DFT results

Crystal, Space group, Theory, Result
NH4FePO4·H2O, Pc, r2SCAN+U+rVV10, unit cell volume 236.0 Å³; number of atoms in the cell 28
Ba2MnHfO6, Fm-3m, r2SCAN+U, unit cell volume (Z = 4) 523.2 Å³; volume per atom 13.08 Å³
cubic perovskite TlNiF3, -, r²SCAN, volume of the conventional unit cell 67.66 Å³; number of formula units Z 1
Li3BS3, R3m, r²SCAN, volume of the conventional unit cell (hexagonal axes) 374.2 Å³; number of atoms in the cell 21
NaBrO3, P213, GGA-PBEsol, unit cell volume (Z = 4) 298.2 Å³
alpha-Sn, -, r²SCAN, unit cell volume (8 atoms) 282.9 Å³
Zr10Ir3Pt3, P-62m, r²SCAN, cell volume V (16 atoms) 313.4 Å³
Bi3SbIn4O12, Pm, HSE12, unit cell volume (Z = 1) 270.1 Å³; volume per atom 13.51 Å³
Hg3S2O7, C2, rev-vdW-DF2, cell volume (24 atoms) 414.7 Å³
Mg4ZnTe5, R3m, r²SCAN, "volume of the unit cell (hexagonal axes, 30 atoms) 979.6 Å³"
Sc2Rh2Au, P4/mbm, r²SCAN, unit cell volume 173.7 Å³; number of formula units Z 2; volume per atom 17.37 Å³
SiF4, I-43m, r2SCAN+rVV10, cell volume 144.1 Å³; number of formula units Z 2
CsRbBr2F2, Cmcm, SevenNet-l3i5 (machine-learned potential), cell volume 739.3 Å³; number of formula units Z 4
CaLu2Ag2S5, C2/m, r²SCAN, unit cell volume 422.8 Å³; number of atoms in the cell 20; volume per atom 21.14 Å³
Sn2GeSi, R3m, LDA, unit cell volume (hexagonal axes) 329.1 Å³; number of atoms in the cell 12
NaLuO2, R-3m, r²SCAN, "cell volume V (hexagonal axes, Z = 9) 475.9 Å³"
1:2 ordered perovskite Ba3CaTa2O9, -, GGA-PBEsol, cell volume (15 atoms) 216.9 Å³
AgYF4, R-3m, LDA, conventional cell volume (hexagonal axes) 245.9 Å³; number of formula units Z 3
AuBi3O6, P2/m, PBEsol+U, unit-cell volume (10 atoms) 152.0 Å³
InGaN2, P3m1, GGA-PBE, cell volume V 111.2 Å³; number of formula units Z 2
YPt2Au3, Imm2, HSE, cell volume V (12 atoms) 222.8 Å³
Al2CS, I-42d, GGA-PBEsol, unit cell volume 243.0 Å³; number of atoms in the cell 16
CuSe2O5, C2/c, r2SCAN+rVV10, volume of the unit cell (32 atoms) 478.7 Å³; volume per atom 14.96 Å³
zinc-blende InBi, -, r2SCAN+rVV10, unit cell volume 302.7 Å³; number of atoms in the cell 8
cubic SrFeO3, -, CHGNet 0.3.0 (machine-learned potential), volume of the conventional unit cell 60.00 Å³; number of atoms in the cell 5
Sr3Hg2In9, Immm, r²SCAN, volume of the unit cell 781.5 Å³; number of atoms in the cell 28
Sn3HgSeTe3, Amm2, mBEEF, volume of the conventional unit cell 499.4 Å³; number of formula units Z 2
Ba2Au3GaGe4, P-4m2, r²SCAN, volume of the unit cell 226.8 Å³; number of formula units Z 1; volume per atom 22.68 Å³
Mg2Rh, C2/c, r²SCAN, cell volume (12 atoms) 196.5 Å³
BiSc2Se3I3, Pmmn, r2SCAN+D4, unit cell volume (Z = 2) 607.0 Å³
SrCaCu(PO4)2, Cm, r2SCAN+U, conventional cell volume 352.3 Å³; number of formula units Z 2; volume per atom 13.55 Å³
SnGe, P-6m2, LDA, unit cell volume 219.1 Å³; number of atoms in the cell 8